Computed values

Q: What does r²SCAN give for Sr4N2S (space group Cmcm) (at 300 K)?
A: The 50% quantile of the κ_L-weighted phonon frequency distribution is 55 cm^-1 and the 90% quantile of the κ_L-weighted phonon frequency distribution is 172 cm^-1.

Task: estimate the r²SCAN result for CaSe2 (space group I4/mcm) (300 K).
Answer: 50% quantile of the κ_L-weighted phonon frequency distribution 62 cm^-1 and 90% quantile of the κ_L-weighted phonon frequency distribution 127 cm^-1

Q: What does r²SCAN+rVV10 give for ZnAl2Te2Se2 (space group P1) (300 K)?
A: The 50% quantile of the κ_L-weighted phonon frequency distribution is 38 cm^-1 and the 90% quantile of the κ_L-weighted phonon frequency distribution is 76 cm^-1.

Q: What does r²SCAN give for ZnPt3O6 (space group Cmmm) (300 K)?
A: The 50% quantile of the κ_L-weighted phonon frequency distribution is 62 cm^-1 and the 90% quantile of the κ_L-weighted phonon frequency distribution is 200 cm^-1.

Task: estimate the r²SCAN+rVV10 result for CoTaTe2 (space group P3m1) (600 K).
Answer: 50% quantile of the κ_L-weighted phonon frequency distribution 54 cm^-1 and 90% quantile of the κ_L-weighted phonon frequency distribution 90 cm^-1

Task: estimate the r²SCAN result for GaRuF6 (space group R-3) (600 K).
Answer: 50% quantile of the κ_L-weighted phonon frequency distribution 73 cm^-1 and 90% quantile of the κ_L-weighted phonon frequency distribution 191 cm^-1

Q: What does r²SCAN+rVV10 give for InS (space group R-3m) (300 K)?
A: The 50% quantile of the κ_L-weighted phonon frequency distribution is 53 cm^-1 and the 90% quantile of the κ_L-weighted phonon frequency distribution is 95 cm^-1.

Task: estimate the r²SCAN result for RbDyO2 (space group R-3m) (600 K).
Answer: 50% quantile of the κ_L-weighted phonon frequency distribution 83 cm^-1 and 90% quantile of the κ_L-weighted phonon frequency distribution 166 cm^-1

Task: estimate the r²SCAN result for TiRuRhGa (space group F-43m) (600 K).
Answer: 50% quantile of the κ_L-weighted phonon frequency distribution 128 cm^-1 and 90% quantile of the κ_L-weighted phonon frequency distribution 207 cm^-1

Q: What does r²SCAN+U give for SrNi2V2O8 (space group I41cd) (600 K)?
A: The 50% quantile of the κ_L-weighted phonon frequency distribution is 51 cm^-1 and the 90% quantile of the κ_L-weighted phonon frequency distribution is 248 cm^-1.

Task: estimate the r²SCAN+U result for CoInTeO6 (space group P312) (at 600 K).
Answer: 50% quantile of the κ_L-weighted phonon frequency distribution 86 cm^-1 and 90% quantile of the κ_L-weighted phonon frequency distribution 213 cm^-1

Task: estimate the r²SCAN result for CuGa2AsS2 (space group I-4m2) (600 K).
Answer: 50% quantile of the κ_L-weighted phonon frequency distribution 40 cm^-1 and 90% quantile of the κ_L-weighted phonon frequency distribution 98 cm^-1

Task: estimate the r²SCAN+U result for Ga2AlCrO6 (space group R3) (600 K).
Answer: 50% quantile of the κ_L-weighted phonon frequency distribution 90 cm^-1 and 90% quantile of the κ_L-weighted phonon frequency distribution 256 cm^-1

Task: estimate the r²SCAN+U result for alpha-Fe2O3 (600 K).
Answer: 50% quantile of the κ_L-weighted phonon frequency distribution 86 cm^-1 and 90% quantile of the κ_L-weighted phonon frequency distribution 241 cm^-1

Task: estimate the r²SCAN+U+rVV10 result for NiBr2 (space group R-3m) (at 600 K).
Answer: 50% quantile of the κ_L-weighted phonon frequency distribution 69 cm^-1 and 90% quantile of the κ_L-weighted phonon frequency distribution 113 cm^-1

Q: What does r²SCAN give for LuCuO3 (space group Pnma) (600 K)?
A: The 50% quantile of the κ_L-weighted phonon frequency distribution is 67 cm^-1 and the 90% quantile of the κ_L-weighted phonon frequency distribution is 323 cm^-1.